DFT results

[r²SCAN] Ti₅RuZn₄ (space group #123): elastic constant (C11) = 208 GPa, elastic constant (C12) = 113 GPa, elastic constant (C13) = 107 GPa, elastic constant (C44) = 96.5 GPa, elastic constant (C66) = 105 GPa
[r²SCAN] PrAgAs₂ (space group #62): elastic constant (C11) = 115 GPa, elastic constant (C12) = 52.9 GPa, elastic constant (C13) = 49.6 GPa, elastic constant (C22) = 151 GPa, elastic constant (C23) = 56.3 GPa, elastic constant (C33) = 139 GPa
[r2SCAN+rVV10] PdSbTe₄ (space group #10): elastic constant (C46) = -10.4 GPa
[r2SCAN+U] Mg₂Mn₃O₈ (space group #31): elastic constant (C44) = 38.8 GPa, elastic constant (C55) = 56.5 GPa, elastic constant (C66) = 110 GPa
[r²SCAN] Hf₃TaAl₈ (space group #160): elastic constant (C11) = 269 GPa, elastic constant (C12) = 65.1 GPa, elastic constant (C13) = 71.2 GPa, elastic constant (C33) = 262 GPa, elastic constant (C44) = 108 GPa, elastic constant (C14) = 9.0 GPa
[r²SCAN] Ca₂RuIrO₆ (space group #12): elastic constant (C44) = 62.1 GPa, elastic constant (C55) = 73.7 GPa, elastic constant (C66) = 93.4 GPa, elastic constant (C15) = 0.6 GPa, elastic constant (C25) = 1.4 GPa, elastic constant (C35) = -9.6 GPa
[r²SCAN] Hf₂Pd₂InSb (space group #122): elastic constant (C11) = 198 GPa, elastic constant (C12) = 99.5 GPa, elastic constant (C13) = 99.5 GPa, elastic constant (C33) = 193 GPa, elastic constant (C44) = 69.7 GPa, elastic constant (C66) = 69.3 GPa
[r²SCAN] Zr₂N (space group #141): elastic constant (C11) = 312 GPa, elastic constant (C12) = 133 GPa, elastic constant (C13) = 94.3 GPa, elastic constant (C33) = 269 GPa, elastic constant (C44) = 105 GPa, elastic constant (C66) = 68.2 GPa